formula, space group, functional, conventional cell volume (hexagonal axes) [Å³], number of formula units Z, volume per atom [Å³]
Hg6Cd2ZrTi7O24, R3, r2SCANh, 1394, 3, 11.62